formula; space group; measured; method; result
Y8SbTe4Se3; R-3m; -; r²SCAN+rVV10; "energy above hull 40 meV/atom; cohesive energy 5.21 eV/atom; states at Fermi level 0.43 per eV per atom; unenhanced Sommerfeld coefficient 16.2 mJ/(mol K²); density 6.05 g/cm³; formation energy with spin-orbit coupling -1.724 eV/atom"
Ba₂Pd₄ZnGe₃ (barium palladium zinc germanide); P-4m2; -; r2SCAN; "energy above hull 64 meV/atom; cohesive energy 4.02 eV/atom; states at Fermi level 0.56 per eV per atom; unenhanced Sommerfeld coefficient 13.3 mJ/(mol K²); density 7.78 g/cm³"
Li-Lu-Sn compound LiLuSn; P6₃mc; -; r2SCAN; "energy above hull 0.0 meV/atom; cohesive energy 3.73 eV/atom; states at Fermi level 0.17 per eV per atom; unenhanced Sommerfeld coefficient 1.20 mJ/(mol K²); density 7.63 g/cm³; formation energy with spin-orbit coupling -0.671 eV/atom"
Fe-Ni compound FeNi₂; I4₁/amd; FeNi2 (awaruite, Pm-3m): density 8.1 g/cm³ (natural mineral, specific gravity, minor Co, S and SiO2); r2SCAN; "energy above hull 15 meV/atom; cohesive energy 4.76 eV/atom; states at Fermi level 0.95 per eV per atom; unenhanced Sommerfeld coefficient 6.72 mJ/(mol K²); density 8.73 g/cm³"
Ba4Pd4Ga; P42/n; -; r2SCAN; "energy above hull 66 meV/atom; cohesive energy 3.60 eV/atom; states at Fermi level 0.55 per eV per atom; unenhanced Sommerfeld coefficient 11.70 mJ/(mol K²); density 6.49 g/cm³"
CaLa4N4; I4/m; -; r2SCAN; "energy above hull 33 meV/atom; cohesive energy 5.43 eV/atom; states at Fermi level 0.26 per eV per atom; unenhanced Sommerfeld coefficient 5.58 mJ/(mol K²); density 5.91 g/cm³"
Ca-Cr-Al compound CaCr₂Al₁₀; P4/nmm; -; r2SCAN; "energy above hull 16 meV/atom; cohesive energy 3.65 eV/atom; states at Fermi level 0.39 per eV per atom; unenhanced Sommerfeld coefficient 11.8 mJ/(mol K²); density 3.18 g/cm³"
ErRh2B2C; I4/mmm; -; r2SCAN; "energy above hull 15 meV/atom; states at Fermi level 0.33 per eV per atom; unenhanced Sommerfeld coefficient 4.62 mJ/(mol K²); density 9.30 g/cm³"
HfPdAuZn; F-43m; -; r2SCAN; "energy above hull 78 meV/atom; cohesive energy 4.40 eV/atom; states at Fermi level 0.49 per eV per atom; unenhanced Sommerfeld coefficient 4.60 mJ/(mol K²); density 13.57 g/cm³; formation energy with spin-orbit coupling -0.574 eV/atom"
Mg-Nb-Ir compound MgNb₄Ir₅; P4/mmm; -; r2SCAN; "energy above hull 31 meV/atom; cohesive energy 6.86 eV/atom; states at Fermi level 0.75 per eV per atom; unenhanced Sommerfeld coefficient 17.8 mJ/(mol K²); density 14.35 g/cm³; formation energy with spin-orbit coupling -0.549 eV/atom"
Sc-Pt-Ag compound Sc₄Pt₂Ag₃; P-3m1; -; r2SCAN; "energy above hull 74 meV/atom; cohesive energy 4.70 eV/atom; states at Fermi level 0.63 per eV per atom; unenhanced Sommerfeld coefficient 13.32 mJ/(mol K²); density 8.74 g/cm³; formation energy with spin-orbit coupling -0.680 eV/atom"
Sc₅Ge₄ (scandium germanide); C2/m; -; r2SCAN; "energy above hull 89 meV/atom; cohesive energy 4.80 eV/atom; states at Fermi level 0.39 per eV per atom; unenhanced Sommerfeld coefficient 8.37 mJ/(mol K²); density 4.83 g/cm³"
Ca-Zn compound CaZn₅; P6/mmm; -; r2SCAN; "energy above hull 0.0 meV/atom; cohesive energy 1.84 eV/atom; states at Fermi level 0.31 per eV per atom; unenhanced Sommerfeld coefficient 4.32 mJ/(mol K²); density 5.97 g/cm³"
Ba₂IrPtGe (barium iridium platinum germanide); P4/nmm; -; r2SCAN; "energy above hull 28 meV/atom; cohesive energy 4.88 eV/atom; states at Fermi level 0.29 per eV per atom; unenhanced Sommerfeld coefficient 3.40 mJ/(mol K²); density 8.49 g/cm³; formation energy with spin-orbit coupling -0.688 eV/atom"
Ti-Pd-Au compound TiPd₂Au₃; P2₁/m; -; r2SCAN; "energy above hull 26 meV/atom; cohesive energy 4.23 eV/atom; states at Fermi level 0.45 per eV per atom; unenhanced Sommerfeld coefficient 6.42 mJ/(mol K²); density 14.59 g/cm³; formation energy with spin-orbit coupling -0.387 eV/atom"
V-Mn-Rh compound V₃MnRh₆; P2₁/m; -; r2SCAN; "energy above hull 39 meV/atom; cohesive energy 5.39 eV/atom; states at Fermi level 0.66 per eV per atom; unenhanced Sommerfeld coefficient 15.6 mJ/(mol K²); density 10.09 g/cm³"
Sc-Mg-Ni compound ScMgNi₄; F-43m; -; r2SCAN; "energy above hull 0.0 meV/atom; cohesive energy 4.44 eV/atom; states at Fermi level 0.65 per eV per atom; unenhanced Sommerfeld coefficient 9.12 mJ/(mol K²); density 6.45 g/cm³"
LaRuIrP₂ (lanthanum ruthenium iridium phosphide); I-4m2; -; r2SCAN; "energy above hull 27 meV/atom; cohesive energy 5.95 eV/atom; states at Fermi level 0.34 per eV per atom; unenhanced Sommerfeld coefficient 4.00 mJ/(mol K²); density 9.10 g/cm³; formation energy with spin-orbit coupling -1.121 eV/atom"
La-Ni-Cu-Al compound LaNiCuAl₂; P4/nmm; -; r2SCAN; "energy above hull 77 meV/atom; cohesive energy 4.39 eV/atom; states at Fermi level 0.84 per eV per atom; unenhanced Sommerfeld coefficient 9.90 mJ/(mol K²); density 5.76 g/cm³"
Ti-Rh-Pd-Al compound Ti₂RhPdAl₂; P-6m2; -; r2SCAN; "energy above hull 41 meV/atom; cohesive energy 5.11 eV/atom; states at Fermi level 0.57 per eV per atom; unenhanced Sommerfeld coefficient 8.10 mJ/(mol K²); density 6.66 g/cm³"
Ba-Mg-Al compound BaMg₂Al₂; I4/mmm; -; r2SCAN; "energy above hull 26 meV/atom; cohesive energy 2.69 eV/atom; states at Fermi level 0.46 per eV per atom; unenhanced Sommerfeld coefficient 5.45 mJ/(mol K²); density 2.89 g/cm³"
Ru₂Te₃Se; Pm; -; r²SCAN+rVV10; "energy above hull 141 meV/atom; cohesive energy 4.24 eV/atom; states at Fermi level 0.24 per eV per atom; unenhanced Sommerfeld coefficient 3.48 mJ/(mol K²); density 7.96 g/cm³; formation energy with spin-orbit coupling -0.302 eV/atom"
Ca₃RuC₄ (calcium ruthenium carbide); C2/m; -; r2SCAN; "energy above hull 65 meV/atom; cohesive energy 5.54 eV/atom; states at Fermi level 0.05 per eV per atom; unenhanced Sommerfeld coefficient 0.88 mJ/(mol K²); density 3.52 g/cm³"
Ti-Ta-Mo compound TiTa₃Mo₂; P4/mmm; -; r2SCAN; "energy above hull 42 meV/atom; cohesive energy 6.74 eV/atom; states at Fermi level 1.04 per eV per atom; unenhanced Sommerfeld coefficient 14.64 mJ/(mol K²); density 12.77 g/cm³; formation energy with spin-orbit coupling -0.117 eV/atom"
In₂Ta₃Se₆ (indium tantalum selenide); P-6m2; -; r²SCAN+rVV10; "energy above hull 17 meV/atom; cohesive energy 5.01 eV/atom; states at Fermi level 0.29 per eV per atom; unenhanced Sommerfeld coefficient 7.5 mJ/(mol K²); density 8.35 g/cm³; formation energy with spin-orbit coupling -0.779 eV/atom"
Pd-Cu-Zn compound PdCu₃Zn; C2/m; -; r2SCAN; "energy above hull 95 meV/atom; cohesive energy 3.59 eV/atom; states at Fermi level 0.30 per eV per atom; unenhanced Sommerfeld coefficient 3.50 mJ/(mol K²); density 9.56 g/cm³"
Sc-Rh-Zn-Ga compound Sc₄Rh₂ZnGa; R-3m; -; r2SCAN; "energy above hull 53 meV/atom; cohesive energy 4.68 eV/atom; states at Fermi level 0.46 per eV per atom; unenhanced Sommerfeld coefficient 8.64 mJ/(mol K²); density 6.16 g/cm³"
ScPd₈Sb₂ (scandium palladium antimonide); C2/m; -; r2SCAN; "energy above hull 51 meV/atom; cohesive energy 4.37 eV/atom; states at Fermi level 0.36 per eV per atom; unenhanced Sommerfeld coefficient 9.3 mJ/(mol K²); density 10.33 g/cm³; formation energy with spin-orbit coupling -0.552 eV/atom"
Ta-Mn-Ir compound TaMnIr₂; I4/mmm; -; r2SCAN; "energy above hull 0.0 meV/atom; cohesive energy 6.99 eV/atom; states at Fermi level 0.26 per eV per atom; unenhanced Sommerfeld coefficient 2.48 mJ/(mol K²); density 17.09 g/cm³; formation energy with spin-orbit coupling -0.635 eV/atom"
Ba-Ag-Au compound Ba₃Ag₂Au; Cmmm; -; r2SCAN; "energy above hull 35 meV/atom; cohesive energy 2.95 eV/atom; states at Fermi level 0.92 per eV per atom; unenhanced Sommerfeld coefficient 12.96 mJ/(mol K²); density 6.88 g/cm³; formation energy with spin-orbit coupling -0.405 eV/atom"
LaYW₂C₃ (lanthanum yttrium tungsten carbide); Cm; -; r2SCAN; "energy above hull 44 meV/atom; cohesive energy 6.99 eV/atom; states at Fermi level 0.25 per eV per atom; unenhanced Sommerfeld coefficient 4.06 mJ/(mol K²); density 9.54 g/cm³; formation energy with spin-orbit coupling -0.292 eV/atom"
Mo-Ni-Pt compound Mo₂NiPt; Pmmn; -; r2SCAN; "energy above hull 19 meV/atom; cohesive energy 5.57 eV/atom; states at Fermi level 0.78 per eV per atom; unenhanced Sommerfeld coefficient 7.40 mJ/(mol K²); density 13.15 g/cm³; formation energy with spin-orbit coupling -0.174 eV/atom"